Calculated properties

A neutral O vacancy in BaSb2B4O12 (C2/c) (site 8f at 0.19 0.18 0.15, O-rich) was studied in r2SCAN, where its unrelaxed formation energy equals 4.25 eV and its change of net moment equals 0.0 μB.

Sn3As4 (P-43m) was studied in r2SCAN+rVV10, where its hydrostatic bulk modulus equals 44.9 GPa.

MoSn3S6Se2 (C2/m) (at 2 GPa) was studied in r2SCAN, where its volume equals 23 Å³ per atom.

Within HSE06, the (331̄) CdMg₂Te₃ surface (Cc) (CdMg2Te3-terminated, with CdMg2Te3 beneath, from the bulk band edges) is found to have a surface ionization energy of 6.2 eV.

Within r2SCAN, BaSO₄ (Pnma) (T/K = 300) is found to have a median free path (heat carriers) of 4.9 nm and a median speed (heat carriers) of 2.0 km/s.

AuCuNi₅Ir (Immm) was studied in PBEsol, where its volume equals 12 Å³ per atom.

Within PET-OMAD-S (machine-learned potential), PtSnS₂Se₂ (C2) is found to have a lowest optical phonon at the zone centre (negative if imaginary) of 49.90 cm⁻¹.

amorphous Hf73Al27 oxynitride with 17% N was studied in r2SCAN+rVV10 (remark: a learned potential made the glass), where its harmonic heat capacity (100 K) equals 0.119 J/(g K), its harmonic heat capacity (150 K) equals 0.181 J/(g K), its harmonic heat capacity (200 K) equals 0.232 J/(g K), its harmonic heat capacity (250 K) equals 0.271 J/(g K), its harmonic heat capacity (300 K) equals 0.301 J/(g K) and its harmonic heat capacity (400 K) equals 0.340 J/(g K).